First-principles data

(11-1)-oriented Pt$_{17}$WLa$_{27}$ surface [P1] by r2SCAN => γ$_{surf}$ 0.84 J/m2
(011)-oriented CoSi$_{2}$P$_{3}$ surface [Imm2], without spin polarization by PBEsol => γ$_{surf}$ 0.64 J/m2
(10-11)-oriented NiAs-type nickel antimonide surface, terminated by a half layer of Ni, with Sb beneath by r2SCAN => γ$_{surf}$ 1.06 J/m2
(10-12)-oriented CaAl2Si2-type Mg$_{2}$BaAs$_{2}$ surface by r2SCAN+rVV10 => γ$_{surf}$ 0.80 J/m2
Cs2Cd3Te4 [Ibam], (010) surface by r2SCAN => γ$_{surf}$ 0.26 J/m2
LiTi3CN3 [Pm-3m], (100) surface by r2SCAN => γ$_{surf}$ 1.36 J/m2
(100)-oriented Ga$_{2}$In$_{2}$IrCa surface [Pmma], terminated by a half layer of Ga, with In beneath by r2SCAN => γ$_{surf}$ 1.27 J/m2
Ge2BP [I-42d], (112) surface by r2SCAN => γ$_{surf}$ 1.31 J/m2
LiAuGa2O4 [P-3m1], (01-11) surface by r2SCAN => γ$_{surf}$ 1.03 J/m2
FeAl3Si2 [Pbcn], (010) surface, ending in Si over Al by r2SCAN => γ$_{surf}$ 1.50 J/m2
(011)-oriented Nd$_{2}$Li$_{2}$Ge$_{3}$ surface [Cmcm] by r2SCAN => γ$_{surf}$ 1.01 J/m2
(100)-oriented ZnTa$_{2}$Ti$_{2}$ surface [Fmmm], slab thickness = 6.9 Å by MACE-MPA-0 (machine-learned potential) => γ$_{surf}$ 1.92 J/m2
(11-20)-oriented CuNiCa$_{2}$ surface [R3m], slab thickness = 4.0 Å by r2SCAN => γ$_{surf}$ 0.87 J/m2
chalcopyrite MgSiAs2 [I-42d], (103) surface by r2SCAN+rVV10 => γ$_{surf}$ 0.97 J/m2
(111)-oriented La$_{4}$PTe$_{2}$S surface [P2/m], terminated by 2 La, with PTe$_{2}$S beneath by r2SCAN+rVV10 => γ$_{surf}$ 0.72 J/m2
(401)-oriented Ti$_{2}$Zr surface [C2/m] by r2SCAN => γ$_{surf}$ 1.94 J/m2